According to r2SCAN+rVV10, rock-salt yttrium mononitride [Fm-3m] has a conventional cell volume of 116.6 Å³ and a number of formula units Z of 4. According to r2SCAN+rVV10, K2MoO2S2 (potassium dithiomolybdate) [C2/c] has a conventional cell volume (28 atoms) of 628.3 Å³. According to rev-vdW-DF2, Mo3SnZr2Se12 [P312] has a conventional cell volume of 408.1 Å³, a number of atoms in the cell of 18 and a volume per atom of 22.67 Å³. At the MACE-MPA-0+D3(BJ) (machine-learned potential) level, HgCd2BeSe4 [Pmm2] shows a conventional cell volume (Z = 1) of 202.6 Å³. At the r2SCAN+U level, Cs2NpO2Cl4 (dicesium neptunyl tetrachloride) [C2/m] shows a conventional cell volume of 532.4 Å³ and a number of atoms in the cell of 18. According to SevenNet-l3i5 (machine-learned potential), In (indium) [R-3m] has a conventional cell volume (hexagonal axes) of 249.5 Å³ and a number of atoms in the cell of 9. According to PET-OMat-S (machine-learned potential), Pd3Mg [Pmmn] has a conventional cell volume (8 atoms) of 125.6 Å³. According to DFT-r2SCAN, Co2Te3 [R-3c] has a conventional cell volume (hexagonal axes, Z = 6) of 628.8 Å³ and a volume per atom of 20.96 Å³. At the r2SCAN+U level, VO (vanadium monoxide) [C2/m] shows a conventional cell volume of 213.0 Å³ and a number of formula units Z of 10. According to DFT-HSE06, HgRbCsTe [P-43m] has a conventional cell volume of 703.4 Å³ and a number of formula units Z of 4. At the Hartree-Fock level, In4GaAs3N2 [Imm2] shows a conventional cell volume (Z = 2) of 434.6 Å³. At the r2SCAN+U level, Fe6La2CaBa3O16 [P4mm] shows a conventional cell volume of 365.7 Å³, a number of atoms in the cell of 28 and a volume per atom of 13.06 Å³. According to DFT-r2SCAN, IrRh5Fe6 [Immm] has a conventional cell volume of 322.6 Å³ and a number of atoms in the cell of 24. According to DFT-HSE06, Al2BeSiP4 [I-4] has a conventional cell volume of 295.5 Å³, a number of formula units Z of 2 and a volume per atom of 18.47 Å³. According to TM, ZnIr4Ca2Si3 [P-4m2] has a conventional cell volume (10 atoms) of 167.0 Å³. At the GFN1-xTB (tight binding) level, Ge3Si13 [Cm] shows a conventional cell volume (32 atoms) of 715.8 Å³.